{"formula": "YAgAl3", "sg": "I-4m2", "xc": "DFT-r2SCAN", "average volume of yttrium atoms by Bader partitioning [Å3]": 17.3, "average volume of silver atoms by Bader partitioning [Å3]": 26.1, "average volume of aluminum atoms by Bader partitioning [Å3]": 16.9}